{"formula": "InNb2O6", "sg": "C2/m", "xc": "r2SCAN+DMFT at 600 K, paramagnetic", "DMFT mass enhancement": 1.04, "γ per formula unit (DMFT) [mJ/(mol K²)]": 9.1, "largest equal-time local moment ⟨m_z²⟩^(1/2) from dynamical mean-field theory (DMFT) [μB]": 1.36, "largest persistent on-site moment along one axis in the paramagnetic DMFT solution [μB]": 0.09, "DMFT spectral gap in the paramagnetic state [eV]": 0.0}
{"formula": "SnV2O6", "sg": "P-31m", "xc": "PBEsol+DMFT at 600 K, paramagnetic", "DMFT mass enhancement": 2.30, "γ per formula unit (DMFT) [mJ/(mol K²)]": 55.7, "instantaneous local moment (DFT+DMFT) [μB]": 1.557, "long-time local moment from DMFT [μB]": 0.71, "DMFT spectral gap in the paramagnetic state [eV]": 0.0}